Simulation summary

Ir16TiCa7O48 in C2/m by r²SCAN (remark: the magnetic order is undecided) → magnetic moment 0.0 μB per atom
tetragonal lanthanum oxytelluride (102)/trigonal SrZn2P2(10-11) junction by r2SCAN+rVV10 → interfacial work of separation 0.77 J/m², minimum atom–atom distance between film and substrate 2.03 Å, interface dipole barrier -0.90 eV